DFT results

rutile MgF2 in P42/mnm / DFT (PBEsol) (remark: doubtful) / cell volume V (Z = 2) 65.85 Å³ / volume per atom 10.97 Å³
Ba2S3 in I41md / DFT (r2SCAN) / unit-cell volume (Z = 4) 583.4 Å³
Cd6STe5 in P-3m1, No. 164 / DFT (r2SCAN) / cell volume 321.0 Å³ / number of atoms in the cell 12
K2Ga3 in I4/mmm, No. 139 / DFT (r2SCAN) / volume of the unit cell (Z = 4) 544.6 Å³
YHfN2 in R-3m, No. 166 / PET-OMat-S (machine-learned potential) / unit cell volume (hexagonal axes) 155.3 Å³ / number of formula units Z 3
PbSnSSe in Pmm2, No. 25 / DFT (LDA) / cell volume V (4 atoms) 101.9 Å³
Mg3WN3 in Cmcm, No. 63 / HSE12s / cell volume V 317.0 Å³ / number of atoms in the cell 28 / volume per atom 11.32 Å³
Ta3AlC in Cmcm, No. 63 / DFT (r2SCAN) / conventional cell volume 295.2 Å³ / number of formula units Z 4
NiPtCu12 in P-1, No. 2 / DFT (r2SCAN) / cell volume 163.6 Å³ / number of formula units Z 1 / volume per atom 11.68 Å³
GeSi3 in P3m1, No. 156 / DFT (PBEsol) / cell volume 82.98 Å³ / number of formula units Z 1
Eu2Pd2Cd in Immm, No. 71 / DFT (r2SCAN) / cell volume 239.0 Å³ / number of atoms in the cell 10
Mg4Ti3N6 in R3, No. 146 / DFT (r2SCAN) / cell volume (hexagonal axes, Z = 3) 414.6 Å³
Pd4Ni4Pt in I4/mmm, No. 139 / DFT (PBEsol) / unit-cell volume 232.7 Å³ / number of formula units Z 2
Sr3PaV2O9 in P1, No. 1 / r2SCAN+U / volume of the conventional unit cell 395.1 Å³ / number of atoms in the cell 30
La2V2O9 in C2/m / PET-OMat-S (machine-learned potential) / cell volume V 356.7 Å³ / number of atoms in the cell 26
Sr2La3ScSn2O12 in R3, No. 146 / DFT (r2SCAN) / unit cell volume (hexagonal axes, Z = 3) 883.5 Å³ / volume per atom 14.73 Å³
Ti4CO5 in C2 / DFT (r2SCAN) / unit-cell volume 210.4 Å³ / number of atoms in the cell 20
niobium oxytrifluoride in P-1, No. 2 / r2SCAN+rVV10 / unit-cell volume (Z = 4) 332.0 Å³
FrRbNa2OBr2 in I4mm, No. 107 / DFT (r2SCAN) / cell volume (Z = 2) 423.8 Å³ / volume per atom 30.27 Å³
ZnTa2N3 in Cm, No. 8 / DFT (r2SCAN) / unit cell volume 250.1 Å³ / number of atoms in the cell 24 / volume per atom 10.42 Å³
AlB2-type titanium diboride in P6/mmm, No. 191 / vdW-DF3-opt2 / unit cell volume (3 atoms) 25.38 Å³
La3ScO in Pm-3m, No. 221 / DFT (PBEsol) / volume of the unit cell (Z = 1) 127.7 Å³
TiMoSi2 in Pmm2, No. 25 / DFT (LDA) / unit cell volume (Z = 1) 56.22 Å³
TaPd6In in P4/mmm, No. 123 / DFT (r2SCAN) / conventional cell volume (8 atoms) 124.5 Å³
InNa7O4 in P2/m / MACE-MPA-0 (machine-learned potential) (remark: doubtful: it relaxed to a cell whose proportions differ from the given one's by over 8%) / unit cell volume (Z = 1) 256.4 Å³
plutonium in Fddd, No. 70 / HISS (remark: doubtful: it relaxed to a cell whose proportions differ from the given one's by over 8%) / volume of the unit cell 137.2 Å³ / number of atoms in the cell 8
hexagonal FeInO3 / DFT (r2SCAN) / volume of the unit cell (Z = 2) 117.4 Å³
SrPb2SnO in P4/mmm / SCAN+rVV10 / unit cell volume 125.8 Å³ / number of atoms in the cell 5 / volume per atom 25.15 Å³
MgZnHf2O6 in R3, No. 146 / DFT (PBEsol) / cell volume V (hexagonal axes, 30 atoms) 343.2 Å³ / volume per atom 11.44 Å³
Cs2Ir2P2Cl in I4/mmm, No. 139 / r2SCAN+rVV10 / volume of the conventional unit cell 351.7 Å³ / number of atoms in the cell 14
Rh5Ga4Al in P4/mmm, No. 123 / DFT (r2SCAN) / cell volume V 134.7 Å³ / number of formula units Z 1
CrFePt2Ni4 in Pmmm, No. 47 / DFT (LDA) / unit cell volume 92.76 Å³ / number of formula units Z 1